| Compound | Symmetry | Functional | Highest linear electro-optical (Pockels) coefficient [pm/V] | Largest product of the cubed refractive index and the Pockels coefficient [pm/V] | Maximum n³r/ε with ε along the applied field [pm/V] |
|---|---|---|---|---|---|
| Ca2ZrF8 | I-42m | r²SCAN | 0.92 | 3.15 | 0.28 |
| beta-gallium sesquiselenide | Cc, #9 | r²SCAN | 8.12 | 155 | 13.4 |